Simulation summary

Within r²SCAN, CsNiCu5AlGe2 in P3m1 is found to have a magnetic moment per formula unit of 0.00 μB.
Within r²SCAN, BaMg5Hg2 in Immm is found to have a net magnetic moment of 0.00 μB/formula unit.